{"formula": "Y2Cr2O7", "sg": "No. 88", "xc": "r2SCAN+U", "isochoric heat capacity (50 K) [J/(mol K)]": 30, "isochoric heat capacity (100 K) [J/(mol K)]": 79, "isochoric heat capacity (200 K) [J/(mol K)]": 164, "isochoric heat capacity (298 K) [J/(mol K)]": 210, "isochoric heat capacity (600 K) [J/(mol K)]": 255, "isochoric heat capacity (1000 K) [J/(mol K)]": 267}
{"formula": "K2CuNbSe4", "sg": "Fddd", "xc": "r2SCAN+rVV10", "isochoric heat capacity (50 K) [J/(mol K)]": 89.6, "isochoric heat capacity (100 K) [J/(mol K)]": 145.6, "isochoric heat capacity (200 K) [J/(mol K)]": 180.0, "isochoric heat capacity (298 K) [J/(mol K)]": 190.4, "isochoric heat capacity (600 K) [J/(mol K)]": 196.8, "isochoric heat capacity (1000 K) [J/(mol K)]": 198.4}